First-principles data

MnP₄O₁₂ [C2/c] by r2SCAN+U => c-axis hole mass m_h,c 2.6 m_0
CsCoCl₃·2H₂O [Pcca] by r2SCAN+U => RMS atomic displacement (O, a axis, 298 K) 0.143 angstrom, root mean square displacement (RMSD) of O along the crystallographic b axis at 298 K 0.169 angstrom, O c-axis RMS displacement at 298 K 0.154 angstrom, RMS atomic displacement (H, a axis, 298 K) 0.182 angstrom, root mean square displacement (RMSD) of H along the crystallographic b axis at 298 K 0.227 angstrom, H c-axis RMS displacement at 298 K 0.197 angstrom
Zn₂BaSb₂ [Pnma] by r2SCAN+rVV10 => energy above the convex hull 0.0 meV per atom, cohesive energy E_c 2.90 eV per atom, crystallographic density D_x 6.21 g cm⁻³, ΔH_f (incl. SOC) -0.667 eV per atom
CuBiSrSe₃ [P2₁/m] by r2SCAN+rVV10 => ΔE_f -0.99 eV per atom
Co₇Tm₂B₃ [P6/mmm] by r2SCAN => total moment (4f moments not included) 5.69 μB per formula unit, magnetization excluding 4f moments 0.49 T
AlFeSm₃S₇ (101̄0) surface [P6₃], outermost layer half a plane of Fe, subsurface 2 S by r2SCAN => shift of the outer Fe atoms toward the vacuum, relative to the slab midplane -0.67 angstrom
Heusler GaFeCo₂ by AM05 => net magnetization 1.24 μB/atom [experiment: saturation moment per atom 1.29 μB (at 4.2 or 5 K)]
Zn₂Cd₂TeSe₃ [C2] by r2SCAN+rVV10 and r2SCAN => electron Fröhlich coupling constant 0.346, electron-polaron binding energy E_b 9.1 meV, conduction-band polaron mass 0.11 m_0, Fröhlich coupling constant α for holes 0.740, polaronic binding energy of a hole 19 meV, mean LO phonon frequency ω_LO 26 meV
KPbMnBr5 [C2/c] by r2SCAN+U+rVV10 => electric field gradient V_zz at K 1.85 ×10²¹ V/m², K-site field-gradient asymmetry parameter 0.21, K quadrupolar coupling magnitude 2.70 MHz, highest-frequency K NQR line 1.36 MHz, electric field gradient V_zz at Pb -18.7 ×10²¹ V/m², Pb-site field-gradient asymmetry parameter 0.23
CuAuTe4 [P2/c] by r2SCAN+rVV10 => nearest-neighbour Cu–Te distance 2.57 angstrom, nearest-neighbour Au–Te distance 2.68 angstrom
NiEuGe₂ [Cmcm] by r2SCAN => C11 138 GPa, C12 54.9 GPa, C13 39.0 GPa, C22 153 GPa, C23 75.9 GPa, C33 166 GPa
MnBiS₂Cl [Pnma], evaluated at temperature T = 300 K by r2SCAN => median phonon group velocity (heat-carrying modes, minimum-κ direction) 1.4 km/s, τ_median of heat carriers along the axis of smallest κ 25 ps
Hf₃Ba₂O₈ [C2/m] by r2SCAN => C46 -1.7 GPa
SrAgSF [P4/nmm], Cl on S's site, in the growth that favours it most by r2SCAN with HSE06 band edges (remark: further charges may be stable; The perfect crystal gains by a distortion that a defect or a carrier set off in another calculation, so it is probably unstable at 0 K, and these numbers are for the undistorted form) => midgap formation energy 1.02 eV
NbAgRb₂O₄ [I4̄] by r2SCAN => electric field gradient V_zz at O 2.27 ×10²¹ V/m², O-site field-gradient asymmetry parameter 0.50, O quadrupolar coupling magnitude 1.40 MHz, highest-frequency O NQR line 0.403 MHz
PtCoMoFe [P4/mmm], m/n superlattice, m = 2, n = 2 by PBEsol => net magnetization 0.86 μB/atom
MnB [Cmcm], neutral Mn vacancy, Mn-rich conditions by r2SCAN => formation energy before geometry optimization 2.99 eV, total moment difference (final − initial) -3 μ_B
Ta₂La₃N₆ [I4/mmm], La 3d level, reference: fcc lanthanum, in space group 225 by r2SCAN => initial-state core-level shift -0.26 eV
K₇O₂Cl₃ [I4/mmm] by r2SCAN+rVV10 => bulk modulus B_0 22 GPa
Bi2O2Se [I4/mmm], +4.5% shear strain between [001] and [110] by PBEsol (remark: without LO-TO splitting) => ω_max(Γ) 433 cm⁻¹
Mn3CuAl4 [Pmmm], -2.4% biaxial strain in the (001) plane by PBEsol => longest Cu bond length in the first coordination shell 2.940 angstrom, strain perpendicular to the (001) plane 1.236 %
C₁₈H₁₀F₂N₂ [P2₁/c] by HSE06+D3 => theoretical E_gap 2.92 eV
Pb₃Li₁₄Rb₂O₁₄ [Immm] by r2SCAN => theoretical minimum direct energy gap 2.69 eV, theoretical E_gap with SO coupling 2.57 eV
α-CaF₂, +3% (110) biaxial strain, out-of-plane dimension fixed by revPBE0 => theoretical E_gap 10.06 eV [experiment: unstrained CaF2 (Fm-3m): band gap 11.8 eV]